DFT results

We ran r2SCAN+rVV10 with HSE06 band edges on the cubic Bi4Ge3O12(110)/cubic CdS(110) heterointerface and found that its valence offset (film less substrate) is -0.816 eV.
We ran EAM (force field) on Al5Ag3 (Cmm2) and found that its lowest optical phonon at the zone centre (negative if imaginary) is 73.17 cm⁻¹.